Calculated properties

DFT-r2SCAN gives monoclinic ZnInGaSe2S2 in C2, no. 5 a maximum longitudinal piezoelectric stress coefficient of 0.24 C/m², a largest longitudinal piezoelectric modulus d of 3.6 pC/N, a largest shear piezoelectric strain coefficient of 7.3 pC/N, a magnitude of dh of 0.4 pC/N, a largest longitudinal open-circuit electric field per unit uniaxial stress of 44.0 mV m/N and a square of the maximum thickness-mode electromechanical coupling factor of 0.8 %.
DFT-r2SCAN gives cubic Bi12SnO20 in I23, no. 197 a maximum longitudinal piezoelectric stress coefficient of 1.12 C/m², a largest longitudinal piezoelectric modulus d of 21.3 pC/N, a largest shear piezoelectric strain coefficient of 37.0 pC/N, a magnitude of dh of 0.0 pC/N, a largest longitudinal open-circuit electric field per unit uniaxial stress of 55.5 mV m/N and a square of the maximum thickness-mode electromechanical coupling factor of 3.6 %.
DFT-r2SCAN predicts that tetragonal Be2SnGeAs4 in I-4, no. 82 has a maximum longitudinal piezoelectric stress coefficient of 0.12 C/m², a largest longitudinal piezoelectric modulus d of 1.0 pC/N, a largest shear piezoelectric strain coefficient of 1.8 pC/N, a magnitude of dh of 0.0 pC/N, a largest longitudinal open-circuit electric field per unit uniaxial stress of 8.7 mV m/N and a square of the maximum thickness-mode electromechanical coupling factor of 0.1 %.
DFT-r2SCAN gives triclinic Cu4In3AlSe8 in P1, no. 1 a maximum longitudinal piezoelectric stress coefficient of 0.13 C/m², a largest longitudinal piezoelectric modulus d of 1.8 pC/N, a largest shear piezoelectric strain coefficient of 3.9 pC/N, a magnitude of dh of 0.0 pC/N, a largest longitudinal open-circuit electric field per unit uniaxial stress of 15.9 mV m/N and a square of the maximum thickness-mode electromechanical coupling factor of 0.1 %.
r²SCAN+U and HSE06 gives triclinic Ni2FeGeO6 in P1, no. 1 a maximum longitudinal piezoelectric stress coefficient of 1.30 C/m², a largest longitudinal piezoelectric modulus d of 7.3 pC/N, a largest shear piezoelectric strain coefficient of 14.4 pC/N, a magnitude of dh of 2.0 pC/N, a largest longitudinal open-circuit electric field per unit uniaxial stress of 53.1 mV m/N and a square of the maximum thickness-mode electromechanical coupling factor of 4.1 %.
DFT-r2SCAN predicts that monoclinic Ca7NbSi4O17F in Pc, no. 7 has a maximum longitudinal piezoelectric stress coefficient of 0.72 C/m², a largest longitudinal piezoelectric modulus d of 7.8 pC/N, a largest shear piezoelectric strain coefficient of 15.4 pC/N, a magnitude of dh of 1.2 pC/N, a largest longitudinal open-circuit electric field per unit uniaxial stress of 65.1 mV m/N and a square of the maximum thickness-mode electromechanical coupling factor of 2.7 %.
r²SCAN+rVV10 and r²SCAN predicts that Zn3BeTe4 in P-43m has a maximum longitudinal piezoelectric stress coefficient of 0.09 C/m², a largest longitudinal piezoelectric modulus d of 1.2 pC/N, a largest shear piezoelectric strain coefficient of 2.1 pC/N, a magnitude of dh of 0.0 pC/N, a largest longitudinal open-circuit electric field per unit uniaxial stress of 13.7 mV m/N and a square of the maximum thickness-mode electromechanical coupling factor of 0.1 %.
DFT-r2SCAN predicts that tetragonal Ta9VO25 in I-4, no. 82 has a maximum longitudinal piezoelectric stress coefficient of 0.17 C/m², a largest longitudinal piezoelectric modulus d of 0.9 pC/N, a largest shear piezoelectric strain coefficient of 1.7 pC/N, a magnitude of dh of 0.0 pC/N, a largest longitudinal open-circuit electric field per unit uniaxial stress of 2.5 mV m/N and a square of the maximum thickness-mode electromechanical coupling factor of 0.0 %.
r²SCAN+rVV10 and r²SCAN predicts that BaSrMgAsP in Cmc21 has a maximum longitudinal piezoelectric stress coefficient of 0.48 C/m², a largest longitudinal piezoelectric modulus d of 13.4 pC/N, a largest shear piezoelectric strain coefficient of 22.0 pC/N, a magnitude of dh of 3.0 pC/N, a largest longitudinal open-circuit electric field per unit uniaxial stress of 95.2 mV m/N and a square of the maximum thickness-mode electromechanical coupling factor of 2.9 %.
r²SCAN+rVV10 and r²SCAN gives orthorhombic BaAg2HfS4 in I222, no. 23 a maximum longitudinal piezoelectric stress coefficient of 0.19 C/m², a largest longitudinal piezoelectric modulus d of 8.4 pC/N, a largest shear piezoelectric strain coefficient of 27.3 pC/N, a magnitude of dh of 0.0 pC/N, a largest longitudinal open-circuit electric field per unit uniaxial stress of 77.1 mV m/N and a square of the maximum thickness-mode electromechanical coupling factor of 0.5 %.
r²SCAN+rVV10 and PBEsol+U predicts that orthorhombic Ag2MnGeSe4 in Pmn21, no. 31 has a maximum longitudinal piezoelectric stress coefficient of 0.28 C/m², a largest longitudinal piezoelectric modulus d of 6.8 pC/N, a largest shear piezoelectric strain coefficient of 12.7 pC/N, a magnitude of dh of 0.3 pC/N, a largest longitudinal open-circuit electric field per unit uniaxial stress of 64.5 mV m/N and a square of the maximum thickness-mode electromechanical coupling factor of 0.9 %.
r²SCAN+U and HSE06 predicts that rhombohedral FeSb3(PO4)6 in R3, no. 146 has a maximum longitudinal piezoelectric stress coefficient of 0.08 C/m², a largest longitudinal piezoelectric modulus d of 0.7 pC/N, a largest shear piezoelectric strain coefficient of 1.1 pC/N, a magnitude of dh of 0.5 pC/N, a largest longitudinal open-circuit electric field per unit uniaxial stress of 11.6 mV m/N and a square of the maximum thickness-mode electromechanical coupling factor of 0.1 %.
DFT-r2SCAN gives orthorhombic BaO3 in Aea2, no. 41 a maximum longitudinal piezoelectric stress coefficient of 0.60 C/m², a largest longitudinal piezoelectric modulus d of 12.5 pC/N, a largest shear piezoelectric strain coefficient of 20.1 pC/N, a magnitude of dh of 7.0 pC/N, a largest longitudinal open-circuit electric field per unit uniaxial stress of 167 mV m/N and a square of the maximum thickness-mode electromechanical coupling factor of 7.0 %.
r²SCAN+rVV10 and r²SCAN predicts that orthorhombic Ca2ZnSb2 in Cmc21, no. 36 has a maximum longitudinal piezoelectric stress coefficient of 1.38 C/m², a largest longitudinal piezoelectric modulus d of 65.7 pC/N, a largest shear piezoelectric strain coefficient of 71.9 pC/N, a magnitude of dh of 28.7 pC/N, a largest longitudinal open-circuit electric field per unit uniaxial stress of 225 mV m/N and a square of the maximum thickness-mode electromechanical coupling factor of 22.2 %.
DFT-r2SCAN predicts that tetragonal tin(II) oxysulfate in P-421c, no. 114 has a maximum longitudinal piezoelectric stress coefficient of 0.08 C/m², a largest longitudinal piezoelectric modulus d of 2.1 pC/N, a largest shear piezoelectric strain coefficient of 9.0 pC/N, a magnitude of dh of 0.0 pC/N, a largest longitudinal open-circuit electric field per unit uniaxial stress of 14.1 mV m/N and a square of the maximum thickness-mode electromechanical coupling factor of 0.1 %.
DFT-r2SCAN predicts that Hf3GeO8 in I-42m has a maximum longitudinal piezoelectric stress coefficient of 2.35 C/m², a largest longitudinal piezoelectric modulus d of 65.0 pC/N, a largest shear piezoelectric strain coefficient of 165 pC/N, a magnitude of dh of 0.0 pC/N, a largest longitudinal open-circuit electric field per unit uniaxial stress of 149 mV m/N and a square of the maximum thickness-mode electromechanical coupling factor of 8.9 %.
DFT-r2SCAN gives rhombohedral CaZn2TeO6 in R3, no. 146 a maximum longitudinal piezoelectric stress coefficient of 1.44 C/m², a largest longitudinal piezoelectric modulus d of 10.5 pC/N, a largest shear piezoelectric strain coefficient of 18.0 pC/N, a magnitude of dh of 10.1 pC/N, a largest longitudinal open-circuit electric field per unit uniaxial stress of 80.3 mV m/N and a square of the maximum thickness-mode electromechanical coupling factor of 7.2 %.
DFT-r2SCAN gives NdGa3(BO3)4 in R32 a maximum longitudinal piezoelectric stress coefficient of 0.99 C/m², a largest longitudinal piezoelectric modulus d of 9.0 pC/N, a largest shear piezoelectric strain coefficient of 19.7 pC/N, a magnitude of dh of 0.0 pC/N, a largest longitudinal open-circuit electric field per unit uniaxial stress of 75.8 mV m/N and a square of the maximum thickness-mode electromechanical coupling factor of 2.8 %.
DFT-r2SCAN gives cubic ordered Hg0.25Zn0.75S in P-43m, no. 215 a maximum longitudinal piezoelectric stress coefficient of 0.34 C/m², a largest longitudinal piezoelectric modulus d of 4.4 pC/N, a largest shear piezoelectric strain coefficient of 7.7 pC/N, a magnitude of dh of 0.0 pC/N, a largest longitudinal open-circuit electric field per unit uniaxial stress of 45.6 mV m/N and a square of the maximum thickness-mode electromechanical coupling factor of 1.0 %.